Simulation summary

Crystal	Symmetry	Functional	Result
monoclinic KEuAsO4	P2_1/m, no. 11	r²SCAN	volume of the conventional unit cell 244.0 Å³; number of formula units Z 2
W2SSe3	P3m1	r²SCAN+rVV10	unit-cell volume 120.4 Å³; number of formula units Z 1; volume per atom 20.07 Å³
monoclinic C10H10F6ClN2P	C2/m, no. 12	r²SCAN+D3(BJ)	unit-cell volume 679.3 Å³; number of atoms in the cell 60; volume per atom 11.32 Å³
Na4UO5	I4/m	GGA-PBEsol	unit-cell volume 262.5 Å³; number of atoms in the cell 20
chrysoberyl (beryllium aluminate)	-	GGA-PBEsol	unit cell volume (Z = 4) 229.6 Å³; volume per atom 8.200 Å³
hexagonal InGaO3	P6_3/mmc, no. 194	HSE	volume of the unit cell (Z = 2) 114.8 Å³
BaLuAgS3	Cmcm	GGA-PBEsol	cell volume V 545.3 Å³; number of formula units Z 4
hexagonal Al2B	P6_3/mmc, no. 194	rVV10	unit cell volume (Z = 2) 94.38 Å³
trigonal WI6 (tungsten hexaiodide)	P-31m, no. 162	r²SCAN+rVV10	unit-cell volume (Z = 1) 255.0 Å³
monoclinic Cu2In3Sb2	C2/m, no. 12	GGA-PBEsol	conventional cell volume (14 atoms) 301.0 Å³; volume per atom 21.50 Å³
orthorhombic Y2BiTaO7	Imma, no. 74	MACE-MPA-0 (machine-learned potential)	unit cell volume (Z = 4) 626.6 Å³
orthorhombic CdSiN2	Pmc2_1, no. 26	r²SCAN	unit cell volume (8 atoms) 94.80 Å³; volume per atom 11.85 Å³
hexagonal CsTc3Te3	P6_3/m, no. 176	r²SCAN+rVV10	cell volume V (14 atoms) 397.2 Å³; volume per atom 28.37 Å³
monoclinic ordered HgSe0.75Te0.25	Cm, no. 8	BEEF-vdW	unit-cell volume (16 atoms) 536.3 Å³
tetragonal PbSnSe2	P4/mmm, no. 123	GGA-PBEsol	unit cell volume (4 atoms) 109.8 Å³
hexagonal PbS (lead(II) sulfide)	P6_3mc, no. 186	r²SCAN+rVV10	unit cell volume 235.3 Å³; number of atoms in the cell 8; volume per atom 29.41 Å³
trigonal FeZnSb2	P-3m1, no. 164	GGA-PBEsol	unit cell volume (4 atoms) 75.71 Å³
orthorhombic CsTeF5 (cesium pentafluorotellurate(IV))	Pnma, no. 62	r²SCAN	unit cell volume (Z = 4) 531.2 Å³
monoclinic Zr2Nb2C3	C2/m, no. 12	r²SCAN	unit-cell volume 193.2 Å³; number of formula units Z 2
β-CuCNS	R3m, no. 160	r²SCAN	volume of the conventional unit cell (hexagonal axes) 203.5 Å³; number of atoms in the cell 12
orthorhombic CrAs (chromium arsenide)	Pnma, no. 62	PET-OMat-S (machine-learned potential)	conventional cell volume (8 atoms) 121.8 Å³
monoclinic Pb2CdSSe2	C2, no. 5	r²SCAN	cell volume 316.1 Å³; number of atoms in the cell 12
monoclinic TlIn18Sb5S36	Pm, no. 6	HSEsol	cell volume V (Z = 1) 1370 Å³
orthorhombic LiSr2AgP2	Pmmn, no. 59	PET-OMat-S (machine-learned potential)	cell volume 276.8 Å³; number of atoms in the cell 12; volume per atom 23.06 Å³
orthorhombic Mo3Rh4Ir	Cmm2, no. 35	PET-OMat-S (machine-learned potential)	cell volume (Z = 2) 235.1 Å³
tetragonal Cs2SnBrClI4	I4mm, no. 107	PET-MAD-S 1.6 (machine-learned potential)	unit-cell volume (18 atoms) 748.2 Å³
tetragonal In4Sb3As	I-42m, no. 121	HSEsol	unit cell volume 516.2 Å³; number of formula units Z 2
α-ThSi2-type strontium disilicide	-	r²SCAN	unit cell volume 273.3 Å³; number of atoms in the cell 12; volume per atom 22.77 Å³
monoclinic Rb2SrCaBr6	P2_1/c, no. 14	SevenNet-0 (machine-learned potential)	volume of the conventional unit cell 763.9 Å³; number of atoms in the cell 20
cubic La6InSe8	Fm-3m, no. 225	GGA-PBEsol	cell volume (Z = 4) 1731 Å³; volume per atom 28.85 Å³
trigonal Zn2BeCd3Se6	P3m1, no. 156	PET-MAD-S 1.6 (machine-learned potential)	volume of the unit cell (Z = 1) 296.9 Å³; volume per atom 24.74 Å³
orthorhombic InF3 (indium fluoride)	Pnma, no. 62	r²SCAN+rVV10	unit cell volume 193.4 Å³; number of atoms in the cell 16